Simulation summary

Within HISS, TlTeS (space group Cmcm, no. 63) (4.5 GPa) (remark: doubtful: it relaxed to a cell whose proportions differ from the given one's by over 8%) is found to have a lowest zone-center optical phonon frequency (negative if imaginary) of -78.73 1/cm.
SrPtO3 (space group P6_3mc, no. 186) was studied in HSE06, where its lowest zone-center optical phonon frequency (negative if imaginary) equals -148.9 1/cm.
Within r2SCAN+rVV10, rhombohedral Sb2Te3 (0001) with a monoclinic BiVO4 (010) overlayer is found to have a work of interfacial separation of 0.325 J/m^2, a shortest interatomic distance across the interface of 3.10 Å and an interfacial dipole shift of 0.377 eV.
Hf2Mn3Si4 (space group P2_1/c, no. 14) was studied in r2SCAN, where its electronic DOS at the Fermi energy equals 0.47 per eV per atom.
YPt2Al9 (space group I4_1/amd, no. 141) was studied in r2SCAN, where its ε2^inter(3 eV) equals 18 and its ε2^inter(5 eV) equals 7.1.
AuCuZn4 (space group C2/m, no. 12) was studied in BEEF-vdW, where its calculated band-gap energy equals 0.0 eV.
F on O's site in SrCa4O5 (space group C2/m) (site 4i at 0.4 0 0.11, in the growth that favours it most) was studied in r2SCAN with HSE06 band edges (remark: further charges may be stable), where its formation energy (EF = Eg/2) equals -0.83 eV.
Within r2SCAN, MgZn2BeO4(102) (space group I-42m, no. 121) (top layer O, then MgZn2BeO2, from the bulk band edges) is found to have a VBM depth below vacuum of 6.1 eV.
Within r2SCAN, BaSr3Ga (space group C2/m, no. 12) (remark: metallic, and in good metals electrons carry most of the heat) is found to have a Pugh ratio (K/G) of 2.19, a longitudinal sound velocity vL of 2.73 km/s, a shear wave velocity of 1.45 km/s, a mean sound velocity vm of 1.62 km/s, a Debye temperature (ΘD) of 135 K and a minimum phonon thermal conductivity of 0.24 W m⁻¹ K⁻¹.
TiO2 (112) [I4_1/amd] with a cubic Ir (100) overlayer was studied in r2SCAN+rVV10, where its shortest interatomic distance across the interface equals 2.04 Å and its interfacial dipole shift equals 0.16 eV.
Within r2SCAN+rVV10, Cs2CdBr4 (space group P2_1/c, no. 14) is found to have a crystallographic density Dx of 4.22 g/cc.
Within r2SCAN, BeZn4Te5 (space group R3m, no. 160) is found to have an enthalpy of formation of -0.5 eV atom⁻¹.
Within r2SCAN+rVV10, GeSb (space group C2/m, no. 12) is found to have an average Ge vibrational frequency ωav of 176 1/cm and an average Sb vibrational frequency ωav of 114 1/cm.
Within r2SCAN+rVV10, CuSbAs2 (space group I-42d, no. 122) is found to have a mean Bader charge on copper atoms of 0.19 e, a mean Bader charge on antimony atoms of 0.48 e and a mean Bader charge on arsenic atoms of -0.34 e.
Within r2SCAN+rVV10, orthorhombic GeS (100) with a rhombohedral NiS (02-21) overlayer is found to have a shortest interatomic distance across the interface of 2.20 Å and an interfacial dipole shift of 0.930 eV.
Within r2SCAN+SOC, Ag2MgSnS4 (space group P-42m, no. 111) (remark: The undoped crystal's own electrons and holes change the coefficient by 10 μV/K or more up to 10¹⁹ per cm³ at 900 K, and the second set's often at heavier doping and lower temperature too. Those values hang on the gap, and on giving electrons and holes the same relaxation time. r2SCAN usually makes a gap too narrow. HSE06 gives these bands a gap of 1.58 eV) is found to have an intrinsic Seebeck coefficient at 600 K of -581 μV K⁻¹ and an intrinsic Seebeck coefficient at 900 K of -408 μV K⁻¹.